C4 Ca1 O12 Zn3 (space group No. 155) was studied in r²SCAN, where its m$_{n}$* parallel to the (001) plane equals 0.85 mₑ and its effective mass of electrons along the crystallographic c axis equals 1.8 mₑ.
Al$_{3}$Ni/amorphous ZrO$_{2}$ was studied in r²SCAN (remark: a learned potential made the glass), where its work function of the separated electrode equals 4.130 eV and its unrelaxed W$_{sep}$ equals 1.828 J/m^2.
Co1 Pu1 Sb1 (space group No. 216) was studied in r²SCAN, where its μ_0M_s equals 0.71 T.
Within r²SCAN, Au3 Pd3 Ti2 (space group No. 155) is found to have a density of states at the Fermi energy including spin-orbit interaction of 0.41 per eV per atom.
Within r²SCAN, Hf1 Ru1 Ti1 (space group No. 74) is found to have an atomic volume of 17.1 Å3/atom.
Within r²SCAN, B2 Mo1 W1 (space group No. 119) is found to have a shear elastic modulus of 218 GPa, a Young's modulus of 540 GPa, a Poisson's ratio of 0.24, a mass per unit volume of 12.1 g/cc, an incompressibility K of 342 GPa and a universal anisotropy of 0.10.
Within r2SCAN+rVV10, C$_{14}$H$_{16}$CoN$_{6}$O$_{4}$S$_{2}$ (space group No. 2) is found to have an elastic constant C$_{44}$ of 9.3 GPa, an elastic constant C$_{55}$ of 8.1 GPa, an elastic constant C$_{66}$ of 9.2 GPa, an elastic constant C$_{14}$ of -1.3 GPa, an elastic constant C$_{15}$ of 0.6 GPa and an elastic constant C$_{16}$ of 5.4 GPa.
Fe1 Ga1 In1 Mn1 (space group No. 47) ((010) in-plane biaxial strain of -3%) was studied in r²SCAN, where its longest center-to-vertex distance in the In coordination polyhedron equals 2.810 angstrom and its relative change in the (010) interplanar spacing equals 2.134 %.
Experiment gives Ti (β, bcc, Im-3m) an activation energy of diffusion of 35.3 kcal/mol (for Cr, radioactive tracer). Diffusion of Ti-site Cr via Ti vacancies in hcp Ti was studied in r²SCAN, where its E$_{mig}$ within the (0 0 1) plane equals 0.67 eV, its maximum saddle-point energy of jumps in which the solute moves equals 0.67 eV, its upper limit of the migration energy for three-dimensional diffusion equals 0.69 eV, its Q$_{d}$ equals 2.89 eV, its monovacancy formation energy equals 2.34 eV and its impurity-vacancy binding energy (positive for attraction) equals 0.12 eV.
Li6 Mn1 Mo4 Ni2 O16 Sc2 V1 (space group No. 16) was studied in r2SCAN+U (remark: the magnetic order is undecided), where its largest atomic magnetic moment equals 4.16 μ_B, its μ_0M_s equals 0.07 T and its E(lowest non-FM order) − E(FM) equals -127 meV per magnetic atom.
Ge1 Pt2 Y1 (space group No. 62) was studied in r²SCAN, where its L* equals 78, its color coordinate a* equals 0.00, its CIE b* equals 3 and its C* equals 3.
BeO(0001)B [P6$_{3}$mc] deposited on Si$_{2}$N$_{2}$O(110) [Cmc2$_{1}$], fit 3 was studied in r2SCAN+rVV10, where its interfacial work of separation equals 2.24 J/m^2, its minimum distance across the interface d$_{min}$ equals 1.57 angstrom and its interface dipole potential step ΔV equals -2.75 eV.
Within r2SCAN+rVV10, NaHg2TcO4 (space group I-4m2) is found to have a convex hull distance ΔE$_{hull}$ of 122 meV/atom, an E$_{coh}$ of 3.81 eV/atom, a mass per unit volume of 5.39 g/cc and a formation enthalpy with spin-orbit coupling of -1.201 eV/atom.
an A15 Mo$_{3}$Ir(111) slab (top layer 3 Mo, then Ir) was studied in r²SCAN, where its E$_{vac}$ − E$_{F}$ equals 4.29 eV.
Within r2SCAN+rVV10, TaB$_{2}$(10$\bar{1}$2) [P6/mmm] deposited on Cu(111) [Fm$\bar{3}$m], fit 3 is found to have an interfacial work of separation of 3.45 J/m^2, a minimum distance across the interface d$_{min}$ of 2.10 angstrom and a Φ(TaB$_{2}$) − Φ(Cu) of -0.936 eV.
MgHfPt (space group Pnma) was studied in r²SCAN, where its mean imaginary part of the interband dielectric function from 800 to 2500 nm equals 32.